Simulation summary

AlCr4 (No. 12); HISS; calculated energy gap: 0.0 eV
B1 lead telluride, uniaxially strained by +2.25% along [110]; HSE06; calculated energy gap: 1.0 eV [experimental value: unstrained PbTe (Fm-3m): band gap 0.32 eV (298 K)]